[LDA] rhombohedral Hf2ZrCr2N5 in R3m (remark: another spin order may be lower): net moment = 4.30 μB/formula unit
[r2SCAN+rVV10] orthorhombic SrTe3 in Cmcm: net moment = 0.00 μB/formula unit
[r2SCAN+rVV10] rhombohedral Sr6Ga2As2Se5 in R-3m: net moment = 0.00 μB/formula unit
[r2SCAN] hexagonal NbW4TiC6 in P-6m2: net moment = 0.48 μB/formula unit
[r2SCAN] orthorhombic ScAl2N3 in Amm2: net moment = 0.00 μB/formula unit
[PBE] tetragonal BaBe2As2 in I4/mmm: net moment = 0.00 μB/formula unit
[rMS-RPBEl] tetragonal FeCo2Al in P4/mmm: net moment = 4.96 μB/formula unit
[HSE06] hexagonal DyCd2 in P6/mmm (remark: other calculations of this phase find no net moment): net moment = 4.53 μB/formula unit